With r²SCAN, we obtain for tetragonal Co$_4$Mn$_3$V (I4/mmm, #139) a modulus of the cobalt nuclear quadrupole coupling e²Qq/h of 22.0 MHz and a max. NQR freq. (Co) of 4.54 MHz. Calculations on SrRhBi (Pnma) with Meep, on r2SCAN+rVV10 yield a wire grid polarizer contrast ratio at 365 nm of 21.5 dB and a WGP transmission T (λ = 365 nm) of 67 %.